SOGGA predicts that Hg4Zn2S3Te3 (P3m1, no. 156) has a cell volume (12 atoms) of 327.5 Å³.